Computed values

rhombohedral YIn in R-3m / DFT (PBEsol) / volume of the unit cell (hexagonal axes) 152.7 Å³ / number of atoms in the cell 6 / volume per atom 25.45 Å³
triclinic Lu10Mg3Ti3O24 in P-1 / r²SCANh / volume of the unit cell 458.4 Å³ / number of formula units Z 1
CrB-type scandium monosilicide / DFT (r2SCAN) / volume of the unit cell (Z = 4) 144.6 Å³
BeZn3Te2S2 in C2 / DFT (PBEsol) / volume of the unit cell 347.0 Å³ / number of atoms in the cell 16
hexagonal GdRh3B2 in P6/mmm / DFT (r2SCAN) / volume of the unit cell (Z = 1) 78.90 Å³
BaCdBiCl in P4/nmm / DFT (PBEsol) / volume of the unit cell (Z = 2) 239.1 Å³ / volume per atom 29.88 Å³
tetragonal MgZr4In5 in P4/mmm / DFT (r2SCAN) / volume of the unit cell 220.2 Å³ / number of formula units Z 1
hexagonal scandium monoselenide (ScSe) in P-6m2 / DFT (r2SCAN) / volume of the unit cell (Z = 1) 41.46 Å³
cubic PrFe4As12 in Im-3 / DFT (PBE) / volume of the unit cell 584.1 Å³ / number of formula units Z 2 / volume per atom 17.18 Å³
orthorhombic Zn2SeTe in Pmc2_1 / DFT (PBEsol) / volume of the unit cell 200.4 Å³ / number of atoms in the cell 8
tetragonal MgAg2TiSe4 in I-4 / DFT (r2SCAN) / volume of the unit cell 417.1 Å³ / number of atoms in the cell 16 / volume per atom 26.07 Å³
SrCdS2O8 in P-3m1 / DFT (r2SCAN) / volume of the unit cell 173.8 Å³ / number of formula units Z 1 / volume per atom 14.48 Å³
orthorhombic Au2TlP2 in Cmcm / DFT (r2SCAN) / volume of the unit cell (20 atoms) 425.2 Å³ / volume per atom 21.26 Å³
NaSrAs in P-62m / MACE-MPA-0 (machine-learned potential) / volume of the unit cell (9 atoms) 246.6 Å³
tetragonal Sc3CuAl2 in P4/mmm / SevenNet-0 (machine-learned potential) / volume of the unit cell (6 atoms) 112.3 Å³ / volume per atom 18.72 Å³
YFe2C2 in Fddd / DFT (r2SCAN) / volume of the unit cell 442.0 Å³ / number of formula units Z 8